DFT results

Be2Ge2AsP3 (C2); r2SCAN; effective mass of electrons 0.42 m_e
Hf4Co2Cu (R-3m); WC; volume per atom 17.0 Å^3/atom
Sr3Cu2O5 (Immm); r2SCAN; √⟨u_a²⟩ of Sr at 298 K 0.073 Å; rms displacement of Sr along the b axis at 298 K 0.075 Å; u_rms of Sr along c at 298 K 0.070 Å; √⟨u_a²⟩ of Cu at 298 K 0.082 Å; rms displacement of Cu along the b axis at 298 K 0.062 Å; u_rms of Cu along c at 298 K 0.062 Å
β-Si3N4 (P6_3/m), N_i, at the chemical potential limit most favorable to the defect; r²SCAN with HSE06 band edges; defect formation energy of the +3 charge state for E_F at the valence band edge 5.18 eV; defect formation energy of the +2 charge state for E_F at the valence band edge 4.68 eV; defect formation energy of the +1 charge state for E_F at the valence band edge 5.04 eV; defect formation energy of the 0 charge state for E_F at the valence band edge 6.25 eV; defect formation energy of the -1 charge state for E_F at the valence band edge 8.44 eV; defect formation energy of the -2 charge state for E_F at the valence band edge 12.44 eV
Mn3Pd12Ga (P4/mmm); r2SCAN; volume per atom 14.8 Å^3/atom
BiPoCl (P3m1); r²SCAN+rVV10; effective mass of holes in the a–b plane 0.66 m_e; effective hole mass along the crystallographic c axis 0.53 m_e
La3Co3Sn (P6_3/m), Sn-119 Moessbauer spectrometry; r2SCAN; Sn Mössbauer isomer shift with respect to CaSnO3 or SnO2 2.05 mm/s; Sn quadrupole splitting -1.57 mm/s; main component V_zz of the EFG tensor at Sn 18.9 ×10²¹ V/m²; η_Q(Sn) 0.04
V2W (I4/mmm), Cr_V, site fraction 1/18; HSEsol; DOS near E_F (about ±0.4 eV) 0.916 states/eV per atom